| Compound | Symmetry | Functional | Remark | Result |
|---|---|---|---|---|
| ThCr2Si2-type NpCo2Si2 | - | HSE06 | not the ground state | total spin moment 3.49 μB/formula unit |
| NaCl-type NpS | - | PBEsol+SOC | another spin order may be lower | magnetic moment 3.02 μB/formula unit |
| CuMgAuO2 (copper magnesium gold oxide) | Pmm2 | r²SCAN | the magnetic order is undecided | total magnetic moment 0.03 μB/formula unit |
| NbMoTe3I | C2/m | r2SCAN+rVV10 | - | total spin moment per formula unit 0.00 μB |
| D03 Fe3Ge | - | r2SCAN+rVV10 | - | total spin moment per formula unit 7.14 μB |
| VW2MoS8 (vanadium tungsten molybdenum sulfide) | P-6m2 | rVV10 | another spin order may be lower | total spin moment per formula unit 0.82 μB |
| In2TiO5 (indium titanium oxide) | Cmcm | r2SCAN+rVV10 | - | magnetic moment 0.00 μB/formula unit |
| WCrAs2Cl2 | P-6m2 | PBE+D3(BJ) | - | magnetic moment 0.46 μB per formula unit |
| 1T-GeS2 | - | r2SCAN+rVV10 | - | magnetic moment per formula unit 0.00 μB |
| K3Mg2Mn4Zn6P9 | Cm | r²SCAN | - | net magnetic moment 0.00 μB per formula unit |
| IrCo2Pt intermetallic | C2/m | PBE | another spin order may be lower | net magnetic moment 4.31 μB per formula unit |
| Fe4CoPd2Ni intermetallic | R3m | LDA | another spin order may be lower | net moment per formula unit 13.67 μB |
| TeSe5 | C2 | r2SCAN+rVV10 | - | magnetic moment 0.00 μB per formula unit |
| RbOs2O6 β-pyrochlore | - | HSE06 | - | magnetic moment 0.30 μB/formula unit |
| BaRuPb2O6 (barium ruthenium lead oxide) | R-3 | PBEsol | another spin order may be lower | magnetic moment per formula unit 1.57 μB |
| Ti2CN | P4/mmm | r²SCAN | - | magnetic moment 0.00 μB/formula unit |
| Sr2FeCuO6 (strontium iron copper oxide) | R-3 | r²SCAN | another spin order may be lower | M_tot 4.97 μB per formula unit |
| Cs2PaU3O12 (cesium protactinium uranium oxide) | R-3m | r²SCAN | - | magnetic moment per formula unit 1.00 μB |
| KCuZrS3 (potassium copper zirconium sulfide) | Cmcm | HSE06 | - | total magnetic moment per formula unit 0.00 μB |
| NiP2GeSe6 | C2 | vdW-DF-C09 | another spin order may be lower | net magnetic moment 1.93 μB/formula unit |
| KBS2 | R-3c | r²SCAN | - | total spin moment 0.00 μB per formula unit |
| FePtCuNi2 intermetallic | Pm | PBEsol | another spin order may be lower | total magnetic moment per formula unit 3.87 μB |
| Fe6SiC2F6 | P-31m | LDA | another spin order may be lower | total magnetic moment 15.18 μB/formula unit |
| KNaO | P4/nmm | HSE06+D3 | - | magnetic moment 0.00 μB/formula unit |